Calculated properties

| compound | symmetry | functional | remark | result |
|---|---|---|---|---|
| Ge2Sn2S3Se | R3m | PBE0 | doubtful: it relaxed to a cell whose proportions differ from the given one's by over 8% | unit-cell volume (hexagonal axes, 24 atoms) 585.5 Å³ |
| Hf5In3P | P6_3/mcm | r²SCAN | - | unit-cell volume (18 atoms) 372.6 Å³ |
| VPd2Pt | P4/mmm | r²SCAN | - | unit-cell volume (Z = 1) 58.64 Å³; volume per atom 14.66 Å³ |
| TiNbGe | I4/mmm | HSE06 | - | unit-cell volume 201.5 Å³; number of formula units Z 4 |
| Sr4Al2TaNbO12 | I4/mmm | r2SCAN+rVV10 | - | unit-cell volume 477.8 Å³; number of formula units Z 2 |
| Hf4RhIn | P4/mmm | r²SCAN | - | unit-cell volume (Z = 1) 122.1 Å³; volume per atom 20.36 Å³ |
| InCl3 | C2/m | vdW-DF2 | - | unit-cell volume (Z = 4) 461.9 Å³ |
| V7Ge | Pm-3 | HISS | - | unit-cell volume (Z = 1) 103.7 Å³; volume per atom 12.97 Å³ |
| PbGe | F-43m | LDA | - | unit-cell volume 234.6 Å³; number of formula units Z 4 |
| Ca6HfS8 | Fm-3m | HSE06 | - | unit-cell volume 1447 Å³; number of formula units Z 4 |
| rutile niobium dioxide | - | PBE | - | unit-cell volume 71.39 Å³; number of formula units Z 2; volume per atom 11.90 Å³ |
| BeGaSiBN4 | I-4 | r²SCAN | - | unit-cell volume 133.1 Å³; number of formula units Z 2 |
| YAg4Ga | F-43m | optB88-vdW | - | unit-cell volume (24 atoms) 475.1 Å³ |
| PbZnS2 | Pmn2_1 | PBEsol | - | unit-cell volume 191.1 Å³; number of formula units Z 2 |
| BaInGaTe4 | P4/nbm | r2SCAN+rVV10 | - | unit-cell volume 497.1 Å³; number of formula units Z 2; volume per atom 35.51 Å³ |
| B2NSb | R3m | r²SCAN | - | unit-cell volume (hexagonal axes, 24 atoms) 292.4 Å³ |
| Ta3Ag | Cmmm | HSEsol | - | unit-cell volume (8 atoms) 139.0 Å³ |
| 9R metallic lithium | - | LDA | - | unit-cell volume (hexagonal axes, 9 atoms) 166.8 Å³ |
| In4NP2Sb | P-4m2 | PBE | - | unit-cell volume 204.2 Å³; number of atoms in the cell 8 |
| Na4Be4AsP3 | Imm2 | PBEsol | - | unit-cell volume 414.8 Å³; number of atoms in the cell 24 |
| In2CO | R-3m | SevenNet-l3i5 (machine-learned potential) | - | unit-cell volume (hexagonal axes) 168.2 Å³; number of formula units Z 3; volume per atom 14.01 Å³ |
| Zn3Al2O6 | R3m | rigid-ion Morse (force field) | - | unit-cell volume (hexagonal axes, Z = 3) 340.6 Å³ |
| GaScIn2N4 | I-4m2 | PET-OMat-S (machine-learned potential) | - | unit-cell volume 191.5 Å³; number of formula units Z 2 |
| calcium ferrite-type magnesium aluminum oxide | Pnma | HSE06 | - | unit-cell volume 238.6 Å³; number of atoms in the cell 28 |
| Cs2TaBr6 | P-3m1 | LDA | - | unit-cell volume (Z = 1) 271.5 Å³; volume per atom 30.16 Å³ |
| CaC2-type lutetium dicarbide | - | HSEsol | - | unit-cell volume (Z = 2) 75.00 Å³ |
| TiHfN2 | R-3m | SCAN+rVV10 | - | unit-cell volume (hexagonal axes) 125.7 Å³; number of formula units Z 3 |
| In2Al5As7 | R3m | GFN1-xTB (tight binding) | - | unit-cell volume (hexagonal axes) 961.7 Å³; number of formula units Z 3 |
| α-zinc pyrovanadate | C2/c | r²SCAN | - | unit-cell volume (44 atoms) 579.5 Å³ |
| Ga2Al3N5 | Imm2 | CHGNet 0.3.0 (machine-learned potential) | - | unit-cell volume 221.2 Å³; number of atoms in the cell 20 |
| B2 cobalt aluminide | Pm-3m | PBEsol | - | unit-cell volume (Z = 1) 22.48 Å³; volume per atom 11.24 Å³ |
| In2B3As4Sb | Cm | HSE06 | - | unit-cell volume (Z = 2) 388.8 Å³ |